Calculated properties

crystal & space group & theory & total spin moment per formula unit [μB] \\
\hline
CaPd$_2$Si & Pnma, #62 & DFT (r2SCAN) & 0.00 \\